First-principles data

O8Si3Zr (space group Cmmm, No. 65) / PBEsol / unit cell volume: 217.1 Å³ / number of atoms in the cell: 24 / volume per atom: 9.046 Å³
In2SSe (space group P-6m2, No. 187) / PET-OMAD-S+D3(BJ) (machine-learned potential) / unit cell volume: 206.5 Å³ / number of formula units Z: 2
CoCrFeSi (space group F-43m, No. 216) / MACE-MPA-0 (machine-learned potential) / unit cell volume (Z = 4): 175.8 Å³
AgNiSr2 (space group P63/mmc, No. 194) / r2SCAN+rVV10 / unit cell volume: 258.1 Å³ / number of atoms in the cell: 8
Cs2KZrOF5 (space group I4mm) / r2SCAN / unit cell volume (20 atoms): 401.8 Å³ / volume per atom: 20.09 Å³
TaZn7 (space group Fm-3m, No. 225) / HSEsol / unit cell volume (32 atoms): 471.1 Å³ / volume per atom: 14.72 Å³
W25Re3GeAs (space group P4mm) / r2SCAN / unit cell volume (Z = 1): 473.4 Å³
Hf7O16Zr (space group P1, No. 1) / r2SCAN0 / unit cell volume: 274.6 Å³ / number of formula units Z: 1 / volume per atom: 11.44 Å³
GeSi3 (space group Pmma) / LDA / unit cell volume: 162.7 Å³ / number of formula units Z: 2 / volume per atom: 20.34 Å³
Ru3CoRh2Al6 (space group Cmmm) / BLYP / unit cell volume (Z = 2): 333.6 Å³ / volume per atom: 13.90 Å³
CdTe2Zn (space group R3m, No. 160) / PET-OMat-S (machine-learned potential) / unit cell volume (hexagonal axes, 12 atoms): 394.7 Å³ / volume per atom: 32.89 Å³
MnPt3Pd (space group Imm2) / MACE-MPA-0 (machine-learned potential) (remark: not the ground state) / unit cell volume: 152.8 Å³ / number of atoms in the cell: 10
Sr2Pt2Al (space group Immm) / PBEsol / unit cell volume: 231.7 Å³ / number of atoms in the cell: 10 / volume per atom: 23.17 Å³
Nb3S4 (space group P63/m, No. 176) / r2SCAN / unit cell volume: 273.1 Å³ / number of atoms in the cell: 14
Ba2MgSb2 (space group Cmc21, No. 36) / PET-MAD-S 1.6 (machine-learned potential) / unit cell volume (20 atoms): 771.6 Å³
CuSnTe2 (space group R-3m) / r2SCAN / unit cell volume (hexagonal axes, Z = 3): 304.3 Å³ / volume per atom: 25.35 Å³